Formula & Space group & System & Method & Result \\
\hline
4H-SiC & P63mc, no. 186 & substitutional S impurity at the C site neighboring a substitutional vanadium impurity at the Si site & DFT-r2SCAN & lowest energy found at a separation of 3.15 Å relative to the nearest-neighbor pair (charge state +3) 0.81 eV; lowest energy found at a separation of 3.61 Å relative to the nearest-neighbor pair (charge state +3) 0.76 eV; lowest energy found at a separation of 4.4 Å relative to the nearest-neighbor pair (charge state +3) 0.66 eV \\
2H-WS2 & P63/mmc, no. 194 & (C(S) + Re(W)) complex & DFT-r2SCAN & lowest energy found at a separation of 3.96 Å relative to the nearest-neighbor pair (charge state -1) 0.32 eV; lowest energy found at a separation of 4.6 Å relative to the nearest-neighbor pair (charge state -1) 0.78 eV; lowest energy found at a separation of 5.06 Å relative to the nearest-neighbor pair (charge state -1) 0.27 eV \\
GaN & - & (Li(Ga) + Sn(Ga)) complex & DFT-r2SCAN & lowest energy found at a separation of 4.5 Å relative to the nearest-neighbor pair (charge state -1) 0.29 eV \\
2H-WSe2 & - & (Re(W) + V(Se)) complex & DFT-r2SCAN & lowest energy found at a separation of 4.14 Å relative to the nearest-neighbor pair (charge state +1) 0.05 eV; lowest energy found at a separation of 4.81 Å relative to the nearest-neighbor pair (charge state +1) 0.01 eV; lowest energy found at a separation of 5.28 Å relative to the nearest-neighbor pair (charge state +1) -0.01 eV \\
rhombohedral perovskite LaAlO3 & - & (N(O) + Si(Al)) complex & DFT-r2SCAN & lowest energy found at a separation of 4.14 Å relative to the nearest-neighbor pair (charge state 0) 0.37 eV; lowest energy found at a separation of 4.34 Å relative to the nearest-neighbor pair (charge state 0) 0.35 eV; lowest energy found at a separation of 4.35 Å relative to the nearest-neighbor pair (charge state 0) 0.35 eV \\